Simulation summary

When monoclinic Ag1 F4 O1 V1 [P2_1/c, monoclinic] is calculated with r²SCAN, the cell volume V (28 atoms) is 365.1 Å³.
We ran r²SCAN+rVV10 on C9H4S4 [C2/c] and found that its unit cell volume (Z = 8) is 1807 Å³.
We ran HSE06 on hexagonal As1 C2 Cr4 Ge1 [P-6m2, hexagonal] (remark: doubtful) and found that its volume of the unit cell (Z = 1) is 100.3 Å³.
We ran r²SCAN on rhombohedral La2 N1 P1 [R-3m, rhombohedral] and found that its cell volume V (hexagonal axes) is 274.8 Å³, its number of formula units Z is 3 and its volume per atom is 22.90 Å³.
We ran PBEsol on trigonal C1 Ti1 W1 [P31m, trigonal] and found that its unit cell volume (9 atoms) is 110.6 Å³ and its volume per atom is 12.29 Å³.
When monoclinic Hf3 O8 Zr1 [P2/m, monoclinic] is calculated with MACE-MPA-0 (machine-learned potential), the unit cell volume is 154.6 Å³ and the number of formula units Z is 1.
When cubic Ac2 Li1 Mn1 O6 [Fm-3m, cubic] is calculated with r²SCAN+U, the volume of the unit cell (Z = 4) is 476.4 Å³.
When tetragonal Mo1 O6 Re1 [P4mm, tetragonal] is calculated with PBE, the unit cell volume (8 atoms) is 110.0 Å³ and the volume per atom is 13.74 Å³.
We ran r²SCAN on Sr2HfZrO6 [Pm] and found that its unit cell volume (10 atoms) is 185.6 Å³.
When tetragonal In1 La2 O2 [I4/mmm, tetragonal] is calculated with r²SCAN, the unit cell volume (10 atoms) is 237.8 Å³.
We ran PBE on In6PAs4Sb [Pm] and found that its volume of the unit cell is 362.0 Å³, its number of formula units Z is 1 and its volume per atom is 30.17 Å³.
We ran PBEsol on C2SiGe3 [Imm2] and found that its unit cell volume is 182.4 Å³ and its number of atoms in the cell is 12.